tetragonal NaCl2F (space group P4/mmm, #123) / LDA / conventional cell volume 74.01 Å³ / number of formula units Z 1
MnCoGa2 (space group I4/mmm) / r²SCAN / conventional cell volume (8 atoms) 104.6 Å³
SrLuZn2Si2 (space group P-3m1) / optB88-vdW / conventional cell volume 127.7 Å³ / number of formula units Z 1
BaSe2S (space group P-421m) / MACE-MPA-0 (machine-learned potential) / conventional cell volume (Z = 2) 232.5 Å³
monoclinic Ag3Cd2BiO6 (space group C2/m, #12) / PBEsol / conventional cell volume 372.8 Å³ / number of formula units Z 2 / volume per atom 15.53 Å³
tetragonal AlBP2 (space group P-4m2, #115) / PBEsol / conventional cell volume (Z = 1) 62.82 Å³
HfZr3Zn2 (space group P4/mmm) / r²SCAN / conventional cell volume 119.9 Å³ / number of formula units Z 1
triclinic radium nitrate (space group P-1, #2) / r2SCAN+rVV10 / conventional cell volume (18 atoms) 250.0 Å³
hexagonal lead selenide (space group P6_3mc, #186) / r2SCAN+rVV10 / conventional cell volume 255.0 Å³ / number of atoms in the cell 8
Zr3WSi2 (space group Fmm2) / HSE12s / conventional cell volume 422.4 Å³ / number of atoms in the cell 24 / volume per atom 17.60 Å³
trigonal GaB2As3 (space group P3m1, #156) / LDA / conventional cell volume (Z = 2) 195.4 Å³ / volume per atom 16.29 Å³
hexagonal Hf5Ge3B (space group P6_3/mcm, #193) / r2SCAN+rVV10 / conventional cell volume 307.4 Å³ / number of atoms in the cell 18
rhombohedral Pb3Sn2S3Se2 (space group R3m, #160) / HSE06 / conventional cell volume (hexagonal axes, Z = 3) 805.3 Å³
rhombohedral ordered In0.4Ga0.6Sb (space group R3m, #160) / PBEsol / conventional cell volume (hexagonal axes, 30 atoms) 930.1 Å³
scheelite SrWO4 (space group I41/a) / HSE06 / conventional cell volume (24 atoms) 355.4 Å³
MgZn2N2 (space group P-3m1) / PBE / conventional cell volume 56.34 Å³ / number of formula units Z 1
triclinic Ba23Sr6CuO30 (space group P1, #1) / PBE0 / conventional cell volume 1216 Å³ / number of atoms in the cell 60
Ca2Au4ZnSn3 (space group P-4m2) / r²SCAN / conventional cell volume 230.3 Å³ / number of atoms in the cell 10
monoclinic MgCo3O4 (space group P2/m, #10) / PBEsol / conventional cell volume (8 atoms) 71.53 Å³
cubic germanium diphosphide (space group Pa-3, #205) / r²SCAN / conventional cell volume (12 atoms) 211.9 Å³
orthorhombic Sr15PdGe16O48 (space group Imm2, #44) / r2SCANh / conventional cell volume 1742 Å³ / number of atoms in the cell 160 / volume per atom 10.89 Å³
orthorhombic NdCrB4 (space group Pbam, #55) / r²SCAN / conventional cell volume 253.0 Å³ / number of atoms in the cell 24
orthorhombic Ta2C3 (space group Cmcm, #63) / PBEsol / conventional cell volume (20 atoms) 198.2 Å³ / volume per atom 9.908 Å³
cubic ZrPtCoAl (space group F-43m, #216) / LDA (remark: not the ground state; doubtful) / conventional cell volume 235.4 Å³ / number of atoms in the cell 16